Calculated properties

With r2SCAN, we obtain for Ba₅Pt₂Au₂ in Cmce a magnetic moment per atom of 0.00 Bohr magnetons per atom.

With r2SCAN+rVV10, we obtain for NaBi₄S₇ in P3̄m1 (remark: the magnetic order is undecided) a magnetic moment per atom of 0.06 Bohr magnetons per atom.

With LDA, we obtain for a nanosheet of MnPSe₄ in C2/m (2-layer) a magnetic moment per atom of 0.37 Bohr magnetons per atom.

With r2SCAN, we obtain for the MoRu₂Co(112̄0) surface in P6̄m2 (5.4 Å thick) a magnetic moment per atom of 0.95 Bohr magnetons per atom.

Calculations on Ti₃Ni₂Al in Fd3̄m with r2SCAN yield a magnetic moment per atom of 0.26 Bohr magnetons per atom.

With r2SCAN+SOC, we obtain for FeSb₂ (iron diantimonide) in I4/mcm a magnetic moment per atom of 0.87 Bohr magnetons per atom.

Calculations on HfZrC in C2/m with r2SCAN yield a magnetic moment per atom of 0.00 Bohr magnetons per atom.

Calculations on IrNb₁₅S₃₂ in P1 with r2SCAN+rVV10 yield a magnetic moment per atom of 0.00 Bohr magnetons per atom.

With r2SCAN+rVV10, we obtain for RbNpSe₂ in R3̄m a magnetic moment per atom of 1.00 Bohr magnetons per atom.

Calculations on Pt₄CoNi in P4/nmm with HSE06 yield a magnetic moment per atom of 0.75 Bohr magnetons per atom.

With r2SCAN, we obtain for Na2Cu3O4 in Pnma (remark: the magnetic order is undecided) a magnetic moment per atom of 0.12 Bohr magnetons per atom.

Calculations on KCoO2 in P4/nmm (+1% biaxial strain in the (001) plane) with r2SCAN (remark: not the ground state) yield a magnetic moment per atom of 1.00 Bohr magnetons per atom.

Calculations on ZrSn₂O₆ in Pbcn with r2SCAN yield a magnetic moment per atom of 0.00 Bohr magnetons per atom.

With r2SCAN+rVV10, we obtain for Fe₃TaSe₅ in Pc a magnetic moment per atom of 0.00 Bohr magnetons per atom.

Calculations on YCrF₇ in P2₁/c with r2SCAN+U yield a magnetic moment per atom of 0.22 Bohr magnetons per atom.

With TASK, we obtain for VMnGaC in P6̄m2 a magnetic moment per atom of 0.74 Bohr magnetons per atom.